With r²SCAN, we obtain for Pt$_{8}$GeSi$_{2}$ [C2/m] a bulk modulus of 208 GPa.

With r²SCAN, we obtain for W$_{2}$Si$_{3}$O$_{12}$ [Pbcn] a bulk modulus of 107 GPa.